Calculated properties

Y3GaN4 (space group P3m1, no. 156) was studied in MS2 (remark: doubtful: it relaxed to a cell whose proportions differ from the given one's by over 8%), where its unit-cell volume (8 atoms) equals 128.6 Å³ and its volume per atom equals 16.07 Å³.

Within MACE-MPA-0 (machine-learned potential), ZrTaAlC (space group P-3m1, no. 164) is found to have a unit cell volume of 125.2 Å³, a number of formula units Z of 2 and a volume per atom of 15.65 Å³.

calcium bromide (space group Fm-3m, no. 225) was studied in PBEsol, where its cell volume (12 atoms) equals 348.9 Å³ and its volume per atom equals 29.08 Å³.

ordered Zr0.5Ti0.5O2 (space group I-4m2, no. 119) was studied in RPBE, where its volume of the conventional unit cell (12 atoms) equals 160.2 Å³.

BaSr(SO3)2 (space group C2/c) was studied in r2SCAN, where its unit-cell volume equals 635.6 Å³ and its number of atoms in the cell equals 40.

Within PBEsol, HfZr2TiN2 (space group Amm2, no. 38) is found to have a unit cell volume of 175.8 Å³ and a number of formula units Z of 2.

ordered In0.5Ga0.5N (space group I-42d, no. 122) was studied in PET-OMAD-S (machine-learned potential), where its volume of the conventional unit cell equals 212.8 Å³, its number of atoms in the cell equals 16 and its volume per atom equals 13.30 Å³.

Within PBEsol, ordered Ge0.25Si0.75O2 (space group P2/m, no. 10) is found to have a cell volume (12 atoms) of 98.91 Å³.

SrPt2As2 (space group I4/mmm, no. 139) was studied in r2SCAN+rVV10, where its unit cell volume (Z = 2) equals 202.5 Å³.

Within r2SCAN, Zr3CuO (space group Cmcm, no. 63) is found to have a unit cell volume of 328.6 Å³ and a number of atoms in the cell of 20.

Within PBEsol, LiTaO2 (space group R3m, no. 160) is found to have a cell volume (hexagonal axes) of 114.2 Å³, a number of atoms in the cell of 12 and a volume per atom of 9.520 Å³.

Within r2SCAN, Cr5Mn (space group Cmmm, no. 65) is found to have a cell volume (Z = 2) of 159.4 Å³.

Within r2SCAN, Ni8In3GaN2 (space group P21/m, no. 11) is found to have a conventional cell volume of 339.6 Å³ and a number of formula units Z of 2.

BeAl2Te2Se2 (space group P1, no. 1) was studied in r2SCAN, where its unit cell volume (7 atoms) equals 180.4 Å³.

Within PET-OMAD-S (machine-learned potential), Zn3AsBrCl2 (space group Pm, no. 6) is found to have a unit cell volume of 176.3 Å³, a number of atoms in the cell of 7 and a volume per atom of 25.18 Å³.

Within r2SCAN, CaHgO2 (space group R-3m, no. 166) is found to have a unit cell volume (hexagonal axes) of 206.9 Å³ and a number of formula units Z of 3.